{"compound": "HgBiO2", "space_group": "P4mm, tetragonal", "method": "PBE+D4+U", "cell volume V [Å³]": 71.48, "number of formula units Z": 1}
{"compound": "VPd2", "space_group": "Immm, orthorhombic", "method": "SevenNet-0 (machine-learned potential)", "conventional cell volume [Å³]": 87.38, "number of formula units Z": 2}
{"compound": "ZrIrP", "space_group": "F-43m", "method": "PET-OMAD-S (machine-learned potential)", "unit cell volume [Å³]": 214.0, "number of atoms in the cell": 12}
{"compound": "Cd5AuAg2", "space_group": "Immm, orthorhombic", "method": "MACE-MPA-0 (machine-learned potential)", "remark": "doubtful: it relaxed to a cell whose proportions differ from the given one's by over 8%", "cell volume V [Å³]": 318.8, "number of atoms in the cell": 16}
{"compound": "Ti4Co4SnSb3H", "space_group": "Cm, monoclinic", "method": "r2SCAN", "unit cell volume (26 atoms) [Å³]": 407.9}
{"compound": "Y2AuCu", "space_group": "Pmc21, orthorhombic", "method": "HSEsol", "unit cell volume [Å³]": 179.1, "number of atoms in the cell": 8}
{"compound": "Na2AgCl3", "space_group": "Immm, orthorhombic", "method": "PBEsol", "cell volume V [Å³]": 255.5, "number of atoms in the cell": 12}
{"compound": "double perovskite Ba2MnMoO6", "space_group": "Fm-3m, cubic", "method": "r2SCAN+U", "cell volume (40 atoms) [Å³]": 551.6, "volume per atom [Å³]": 13.79}
{"compound": "Ba2Pd2SeS3", "space_group": "P-1, triclinic", "method": "r2SCAN", "cell volume (16 atoms) [Å³]": 425.4}
{"compound": "Cd2Zn2Se2TeS", "space_group": "P3m1, trigonal", "method": "PBEsol", "unit cell volume [Å³]": 205.3, "number of atoms in the cell": 8, "volume per atom [Å³]": 25.66}
{"compound": "Sn2HfF8", "space_group": "C2/m, monoclinic", "method": "SCAN+rVV10", "remark": "doubtful: it relaxed to a cell whose proportions differ from the given one's by over 8%", "unit-cell volume (22 atoms) [Å³]": 356.5}
{"compound": "cubic PbHfO3", "method": "PBEsol", "cell volume V [Å³]": 69.47, "number of atoms in the cell": 5}
{"compound": "TiRuSi", "space_group": "P-62m, hexagonal", "method": "SG4", "unit cell volume [Å³]": 125.7, "number of formula units Z": 3}
{"compound": "Mg8Au6Al", "space_group": "R-3, rhombohedral", "method": "r2SCAN", "unit-cell volume (hexagonal axes, Z = 3) [Å³]": 880.6, "volume per atom [Å³]": 19.57}
{"compound": "fcc Ca", "space_group": "Fm-3m, cubic", "method": "PBE+D3(BJ)", "unit cell volume [Å³]": 165.5, "number of atoms in the cell": 4}
{"compound": "H3S2", "space_group": "P1, triclinic", "method": "r2SCAN+D3(BJ)", "conventional cell volume [Å³]": 143.5, "number of atoms in the cell": 10, "volume per atom [Å³]": 14.35}